Computed values

r2SCAN predicts that Ag₂PtCa₃ (space group Cmmm) has an energy above the convex hull of 30 meV/atom, an E_coh of 3.47 eV atom⁻¹, an electronic density of states at the Fermi level N(EF) of 0.59 per eV per atom, a bare electronic specific heat coefficient γ of 8.34 mJ/(mol K²), a mass per unit volume of 6.26 g cm⁻³ and a spin-orbit-corrected formation energy per atom of -0.502 eV atom⁻¹.
r2SCAN gives MgPd4GaAl2 (space group R-3m) an energy above the convex hull of 29 meV/atom, an E_coh of 4.31 eV atom⁻¹, an electronic density of states at the Fermi level N(EF) of 0.30 per eV per atom, a bare electronic specific heat coefficient γ of 5.60 mJ/(mol K²) and a mass per unit volume of 8.17 g cm⁻³.
r2SCAN predicts that Ag₃La (space group Cmcm) has an energy above the convex hull of 7 meV/atom, an E_coh of 3.40 eV atom⁻¹, an electronic density of states at the Fermi level N(EF) of 0.49 per eV per atom, a bare electronic specific heat coefficient γ of 4.60 mJ/(mol K²) and a mass per unit volume of 8.50 g cm⁻³.
r²SCAN+rVV10 predicts that BiY₃Sb₂ (space group P-3m1) has an energy above the convex hull of 0.0 meV/atom, an E_coh of 4.84 eV atom⁻¹, an electronic density of states at the Fermi level N(EF) of 0.11 per eV per atom, a bare electronic specific heat coefficient γ of 1.62 mJ/(mol K²), a mass per unit volume of 6.62 g cm⁻³ and a spin-orbit-corrected formation energy per atom of -1.313 eV atom⁻¹.
r2SCAN predicts that La2FeCo3 (space group Cmcm) has an energy above the convex hull of 204 meV/atom, an E_coh of 4.37 eV atom⁻¹, an electronic density of states at the Fermi level N(EF) of 0.66 per eV per atom, a bare electronic specific heat coefficient γ of 9.36 mJ/(mol K²) and a mass per unit volume of 8.06 g cm⁻³.
r2SCAN gives Ni₂V (space group Cmcm) an energy above the convex hull of 50 meV/atom, an E_coh of 4.84 eV atom⁻¹, an electronic density of states at the Fermi level N(EF) of 0.82 per eV per atom, a bare electronic specific heat coefficient γ of 5.79 mJ/(mol K²) and a mass per unit volume of 8.29 g cm⁻³.
r2SCAN predicts that AgYSi (space group Pnma) has an energy above the convex hull of 16 meV/atom, an E_coh of 4.51 eV atom⁻¹, an electronic density of states at the Fermi level N(EF) of 0.12 per eV per atom, a bare electronic specific heat coefficient γ of 0.84 mJ/(mol K²) and a mass per unit volume of 6.21 g cm⁻³.
r2SCAN gives Rh₅NiV₆ (space group Immm) an energy above the convex hull of 35 meV/atom, an E_coh of 5.36 eV atom⁻¹, an electronic density of states at the Fermi level N(EF) of 0.75 per eV per atom, a bare electronic specific heat coefficient γ of 21.2 mJ/(mol K²) and a mass per unit volume of 9.20 g cm⁻³.
r2SCAN gives AuPd₅Mg₂ (space group I4/mmm) an energy above the convex hull of 13 meV/atom, an E_coh of 3.91 eV atom⁻¹, an electronic density of states at the Fermi level N(EF) of 0.81 per eV per atom, a bare electronic specific heat coefficient γ of 15.28 mJ/(mol K²), a mass per unit volume of 10.41 g cm⁻³ and a spin-orbit-corrected formation energy per atom of -0.495 eV atom⁻¹.
r2SCAN predicts that GaAu₂CuSc₄ (space group R-3m) has an energy above the convex hull of 36 meV/atom, an E_coh of 4.37 eV atom⁻¹, an electronic density of states at the Fermi level N(EF) of 0.59 per eV per atom, a bare electronic specific heat coefficient γ of 11.12 mJ/(mol K²), a mass per unit volume of 7.85 g cm⁻³ and a spin-orbit-corrected formation energy per atom of -0.681 eV atom⁻¹.
r²SCAN+rVV10 gives BiSb₂Te₃ (space group P-3m1) an energy above the convex hull of 8 meV/atom, an E_coh of 2.77 eV atom⁻¹, an electronic density of states at the Fermi level N(EF) of 0.02 per eV per atom, a bare electronic specific heat coefficient γ of 0.30 mJ/(mol K²), a mass per unit volume of 6.95 g cm⁻³ and a spin-orbit-corrected formation energy per atom of -0.129 eV atom⁻¹.
r2SCAN gives YScPt2Ga2 (space group P-3m1) an energy above the convex hull of 13 meV/atom, an E_coh of 5.36 eV atom⁻¹, an electronic density of states at the Fermi level N(EF) of 0.45 per eV per atom, a bare electronic specific heat coefficient γ of 6.42 mJ/(mol K²), a mass per unit volume of 9.92 g cm⁻³ and a spin-orbit-corrected formation energy per atom of -1.157 eV atom⁻¹.